Calculated properties

Task: estimate the r2SCAN result for BaCu$_4$S$_3$ (Cmcm).
Answer: M$_{tot}$ 0.00 μB per formula unit